Simulation summary

Within r²SCAN+rVV10, cubic NbAg₃Se₄ [P-43m] (calculated at 600 K) is found to have a median phonon MFP for thermal transport of 16 nm, a thermal-conductivity-weighted median phonon group velocity of 1.3 km/s and a median lifetime of the phonons responsible for heat conduction of 11 ps. rhombohedral Al₄Pt₂Ru [R-3m] was studied in r2SCAN, where its formation energy from the elements equals -1.02 eV per atom. Within r²SCAN+rVV10, CsAgLaBr5 [C2/c] is found to have an average QTAIM atomic volume of Cs of 39.8 Å³, an average QTAIM atomic volume of Ag of 25.3 Å³, an average QTAIM atomic volume of La of 21.8 Å³ and an average QTAIM atomic volume of Br of 42.5 Å³. Within r²SCAN+U, rhombohedral TlVS₂O₈ [R-3] is found to have a V local moment of 1.58 Bohr magnetons. ScRuCu4 [F-43m] was studied in r2SCAN, where its real permittivity ε′ at 633 nm equals 0.85 and its absorptive part ε_2 of the complex permittivity for 633 nm light equals 32. A (211)-oriented surface of cubic Fe₄YP₁₂ [Im-3] (terminated by P over FeP₂ (out of Fe₂P₂) and P) was studied in r2SCAN, where its WF equals 4.76 eV. Within r2SCAN, monoclinic SnPdSr [C2/m] is found to have a D(E_F) with spin-orbit interaction of 0.49 per eV per atom. Within HSE06, the V_Cd defect in monoclinic CdMg₂Se₃ [Cc] (remark: further charges may be stable) is found to have an ε(+2/0) − E_v of 0.95 eV, an E_c − ε(+2/0) of 1.94 eV, an ε(0/-1) − E_v of 1.11 eV, an E_c − ε(0/-1) of 1.77 eV, an ε(-1/-2) − E_v of 1.33 eV and an E_c − ε(-1/-2) of 1.55 eV. triclinic Nb₄N₄SO₃ [P1] was studied in r2SCAN, where its average nearest-neighbor distance around S (CN = 3) equals 2.387 Å. Within PBEsol, orthorhombic InAl₄P₂Sb₃ [Imm2] (+1.5% uniaxial deformation along [001]) (remark: doubtful) is found to have an electron effective mass of 0.14 m0. The Hᵢ defect in tetragonal Bi₂DyO₄I [P4/mmm] (in the growth environment that most promotes this defect) was studied in r²SCAN with HSE06 band edges (remark: further charges may be stable), where its formation energy for E_F in the middle of the band gap equals 0.62 eV. monoclinic FeBi₃O₇ [P2₁] was studied in r²SCAN+U, where its average vibrational frequency of the bismuth atoms equals 117 cm⁻¹, its average vibrational frequency of the iron atoms equals 224 cm⁻¹ and its average vibrational frequency of the oxygen atoms equals 368 cm⁻¹. A (211)-oriented surface of tetragonal Y₂SrTe₄ [I-42d] was studied in r²SCAN+rVV10 (remark: perhaps lowered by a distortion), where its surface formation energy equals 0.57 J m⁻². MnFe6Al5 [Cmmm] (-3% biaxial strain in the (001) plane, other dimensions held) was studied in PBEsol+DMFT, where its maximum long-time d-shell magnetic moment in the paramagnetic phase equals 1.891 Bohr magnetons, its largest instantaneous d-electron local moment equals 2.521 Bohr magnetons and its effective mass enhancement equals 2.476. tetragonal lithium hexafluorogermanate [P4₂/mnm] was studied in r2SCAN, where its frequency of the strongest IR mode equals 337 cm⁻¹, its intensity of the strongest IR band equals 626 km/mol, its total infrared absorption intensity equals 2522 km/mol and its largest ω_LO among the polar modes equals 686 cm⁻¹. Within HSE06, rhombohedral B₅AlN₄P₂ [R3] (biaxially strained by +0.5% in the (0001) plane) is found to have an average volume per atom of 8.9 Å³/atom. triclinic lanthanum pyrosilicate [P1] was studied in r2SCAN, where its single-crystal elastic constant C24 equals -20.1 GPa, its single-crystal elastic constant C25 equals 0.8 GPa, its single-crystal elastic constant C26 equals -10.7 GPa, its single-crystal elastic constant C34 equals 8.4 GPa, its single-crystal elastic constant C35 equals -2.1 GPa and its single-crystal elastic constant C36 equals -7.2 GPa. Within r2SCAN, trigonal BaGeTeO₆ [P312] (remark: without LO-TO splitting) is found to have a highest-frequency Γ mode without LO–TO splitting of 718 cm⁻¹. Within r2SCAN, rhombohedral RuSr₄O₆ [R-3c] is found to have a vibrational contribution to the free energy at 50 K of 51 meV atom⁻¹, a vibrational contribution to the free energy at 100 K of 49 meV atom⁻¹, a vibrational contribution to the free energy at 200 K of 37 meV atom⁻¹, a vibrational contribution to the free energy at 298 K of 16 meV atom⁻¹, a vibrational contribution to the free energy at 600 K of -86 meV atom⁻¹ and a vibrational contribution to the free energy at 1000 K of -279 meV atom⁻¹. orthorhombic Bi₃Sc₄As [Cmmm] was studied in r²SCAN+rVV10, where its formation energy from the elements equals -1.01 eV per atom. Within r²SCAN+rVV10, Ba6N3Te [P21/m] is found to have a D(E_F) with spin-orbit interaction of 0.10 per eV per atom. Within r²SCAN+U, triclinic VSrO₃ [P-1] (calculated at 600 K) is found to have a κ_L,a of 1.9 W m⁻¹ K⁻¹, a lattice thermal conductivity along the b axis of 1.3 W m⁻¹ K⁻¹ and a lattice thermal conductivity along the c axis of 1.3 W m⁻¹ K⁻¹. Within r²SCAN+rVV10, the tetragonal CoPt(100)/orthorhombic Ir₂Si(010) interface is found to have an interfacial work of separation of 4.19 J m⁻², a closest atomic contact across the interface of 2.45 Å and a Φ(CoPt) − Φ(Ir₂Si) of -0.46 eV. A (011)-oriented surface of cementite (triiron carbide) [Pnma] was studied in r2SCAN, where its surface formation energy equals 2.01 J m⁻². the trigonal Ni₂In₃(01-11)/cubic TiC(100) interface was studied in r²SCAN+rVV10, where its interfacial work of separation equals 2.47 J m⁻², its closest atomic contact across the interface equals 1.93 Å and its Φ(Ni₂In₃) − Φ(TiC) equals -0.34 eV. Within r²SCAN+rVV10, the cubic ZrO₂(111)/trigonal HfS₂(0001) interface is found to have an interfacial work of separation of 0.43 J m⁻², a closest atomic contact across the interface of 3.28 Å and an interface dipole potential of 0.59 eV. A (11-20)-oriented surface of rhombohedral GdKS₂ [R-3m] (film thickness 8.1 Å) was studied in PBEsol, where its surface formation energy equals 0.71 J m⁻². monoclinic C₃₂H₂₀Co₂N₂O₈ [C2/m] was studied in r²SCAN with spin–orbit coupling, where its r2SCAN-calculated gap including spin-orbit effects equals 1.54 eV. Within HSE06, P on Si's site next to P on Si's site in diamond cubic Si [Fd-3m] is found to have a net magnetic moment of the defect with charge +2 of 0 Bohr magnetons, a net magnetic moment of the defect with charge +1 of 1 Bohr magnetons and a net magnetic moment of the defect with charge 0 of 0 Bohr magnetons. Within HSE06, A15 RhCr₃ [Pm-3n] ([110], [001] shear strain component = +1.5%) is found to have a near-Fermi-level density of states (DOS, window half-width ≈ 0.2 eV) of 0.797 states/eV per atom, an energy difference ΔE with respect to the unstrained lattice of 0.362 meV atom⁻¹ and a shearing stress (τ) of 0.811 GPa. Ni5AuTe8 [F-43m] was studied in r2SCAN, where its G equals 25.5 GPa, its Young modulus equals 69.0 GPa, its Poisson's coefficient ν equals 0.36, its ρ equals 7.84 g/cm³, its bulk modulus of elasticity equals 79.4 GPa and its elastic anisotropy index Aᵁ equals 0.07. orthorhombic AlGa₅Ca₆ [Cmmm] was studied in r2SCAN, where its Ca 3d partial density of states at the Fermi level per eV per Ca atom equals 0.30, its Ga 4s partial density of states at the Fermi level per eV per Ga atom equals 0.041, its Ga 4p partial density of states at the Fermi level per eV per Ga atom equals 0.48 and its Al 3p partial density of states at the Fermi level per eV per Al atom equals 0.43.